Computed values

r2SCAN+rVV10 run on Na(100) (Im-3m) on a FeB(110) (Pnma) substrate, lattice match 2 finished: work of separation = 1.53 J/m², shortest distance across = 2.62 Å, contact potential = -2.19 eV
r2SCAN+rVV10 run on Li2SnCl6 [P-31m] finished: energy above hull = 0.0 meV/atom, cohesive energy = 3.27 eV/atom, density = 2.85 g/cm³, formation energy with spin-orbit coupling = -1.647 eV/atom
r2SCAN with HSE06 band edges run on Ga7AlO12 [P-1], oxygen-site fluorine, Wyckoff position 2i (0.45, 0.22, 0.44), at the chemical potential limit that most favours the defect finished: formation energy with Fermi level in mid gap = -0.51 eV
HSE run on Y3Ni4Si4 [Immm] finished: density of states within about 0.4 eV of the Fermi level = 0.356 states/eV per atom
r2SCAN+rVV10 run on P3221 SiO2(10-10) on F-43m BN(110) finished: work of separation = 2.05 J/m², shortest distance across = 1.40 Å, interface dipole = 0.06 eV
r²SCAN run on Ta5Mo4Ni [P4/mmm] finished: sizes of spin moments (with spin-orbit coupling, Ni) = 0.50 μB
r2SCAN + spin-orbit coupling run on YAlC [Cmcm], electrons (remark: The undoped crystal's own electrons and holes change the coefficient by 10 μV/K or more up to 10²¹ per cm³ at 300 K, up to 10²¹ at 600 K and up to 10²¹ at 900 K, and the second set's often at heavier doping and lower temperature too. Those values hang on the overlap, and on giving electrons and holes the same relaxation time. r2SCAN can close a real gap. HSE06 gives these bands no gap) finished: Seebeck coefficient at 600 K (doping 1e+18 per cm³) = -15 μV/K, Seebeck coefficient at 600 K (doping 1e+19 per cm³) = -15 μV/K, Seebeck coefficient at 600 K (doping 1e+20 per cm³) = -15 μV/K, Seebeck coefficient at 600 K (doping 1e+21 per cm³) = -11 μV/K
HSE run on Ti3VSe6 [R-3] finished: calculated least direct gap = 0.85 eV
r²SCAN run on LaCuGa2Al4 [P4/mmm] finished: formation energy = -0.45 eV/atom
r2SCAN+rVV10 run on RbLaGeSe4 [P21] finished: distance to the next valence band = 0.22 eV
r2SCAN+rVV10 run on Fm-3m SrSe(100) on P-4m2 InGaAs2(100) [zincblende (110)] finished: work of separation = 0.39 J/m², shortest distance across = 2.80 Å, interface dipole = -1.11 eV
r2SCAN+rVV10 run on Sr5Al2Sb6 [Pnma] finished: distance to the next valence band = 0.15 eV
r2SCAN+rVV10 shifted to the HSE06 gap run on RbPSeS2 [Immm] finished: refractive index at 589 nm (along a) = 2.37, refractive index at 589 nm (along b) = 2.23, refractive index at 589 nm (along c) = 2.44
r²SCAN run on Nb2IrZn [Pmmm] finished: reflectance (450 nm) = 52 %, reflectance (550 nm) = 54 %, reflectance (633 nm) = 56 %, reflectance (650 nm) = 56 %
r2SCAN+rVV10 with HSE06 band edges run on TlLuTe2 [R-3m], interstitial tellurium, growth conditions giving the lowest defect formation energy finished: formation energy with Fermi level at valence band top (charge +1) = 2.40 eV, formation energy with Fermi level at valence band top (charge 0) = 1.83 eV, formation energy with Fermi level at valence band top (charge -1) = 2.42 eV, formation energy with Fermi level at valence band top (charge -2) = 3.09 eV
r²SCAN run on Zr2PtCu [P21/m] finished: plasma frequency = 2.96 eV, rms Fermi velocity = 2.96 ×10⁵ m/s, resistivity times mean free path = 18.4 ×10⁻¹⁶ Ω m², lowest plasma frequency = 2.72 eV, highest plasma frequency = 3.29 eV, resistivity times mean free path along best axis = 15.4 ×10⁻¹⁶ Ω m²